DFT results

[r2SCAN+U] orthorhombic TmFeO3 (remark: 4f moments left out): total magnetization = 0.00 μB per formula unit
[DFT-r2SCAN] potassium strontium palladium germanide (KSrPd2Ge2) in P2_1: net magnetic moment = 0.00 μB per formula unit
[PBE+U] cesium potassium cobalt oxide (Cs2KCoO3) in P2_1/c: magnetic moment = 0.00 μB per formula unit
[DFT-PBE] scandium manganese phosphide (ScMn2P2) in I4/mmm: magnetic moment = 0.00 μB per formula unit
[DFT-r2SCAN] europium niobium oxide (Eu6NbO12) in R-3: net moment per formula unit = 35.00 μB
[B3PW91] Ba2CoZnO2S2 in P3m1 (remark: another spin order may be lower): total magnetization = 3.00 μB per formula unit
[DFT-r2SCAN] Li3Hf2TaIr2PtGa2Si in Cm: total magnetic moment per formula unit = 0.00 μB
[DFT-PBE] Mg-Mn-Ir compound MgMn2Ir in Ama2 (remark: not the ground state): total spin moment = 7.52 μB/formula unit
[DFT-r2SCAN] AgC2O2 in C2/m: total spin moment = 0.00 μB/formula unit
[DFT-r2SCAN] delafossite AgTaN2: net moment = 0.00 μB/formula unit
[DFT-r2SCAN] lithium beryllium sulfide (Li2BeS2) in Ibam: magnetic moment = 0.00 μB/formula unit
[DFT-r2SCAN] CrRh2Pt in P4/mmm: net moment per formula unit = 0.00 μB
[r2SCAN+rVV10] cesium potassium silver arsenide (CsK2Ag3As2) in R-3m: total spin moment per formula unit = 0.00 μB
[rSCAN] Mo-Co compound MoCo3 in Pm-3m (remark: another spin order may be lower): net magnetisation per formula unit = 1.16 Bohr magnetons
[r2SCAN+U] silver chromium oxide (Ag3CrO4) in Amm2: magnetic moment = 1.00 μB per formula unit
[DFT-r2SCAN] Fe8S7Cl in P4mm (remark: the magnetic order is undecided): total magnetic moment per formula unit = 0.53 μB
[mBEEF] ReSnS2Se2 in P-3m1 (remark: another spin order may be lower): net magnetic moment = 1.71 μB/formula unit
[DFT-r2SCAN] lithium molybdenum nitride (LiMoN2) in P6_3/mmc (remark: the magnetic order is undecided): total spin moment per formula unit = 0.30 μB
[DFT-r2SCAN] manganese gold antimonide (MnAuSb) in F-43m: magnetic moment = 0.00 μB/formula unit
[DFT-HSE06] Mg4MnSe2Te3 in Imm2 (remark: not the ground state): total magnetization = 5.0 μB per formula unit
[DFT-r2SCAN] Fe-Ni-Cu compound Fe2Ni5Cu in P4/mmm: magnetic moment = 9.71 μB/formula unit
[DFT-r2SCAN] Nb-Pd-Zn compound NbPdZn2 in P4mm: total magnetization = 0.00 μB per formula unit
[r2SCAN+rVV10] lithium magnesium tin selenide (Li2MgSnSe4) in P2_1: magnetic moment per formula unit = 0.00 μB
[mBJ] beryllium manganese oxide (BeMnO2) in I-42d (remark: not the ground state): net magnetisation per formula unit = 5.0 Bohr magnetons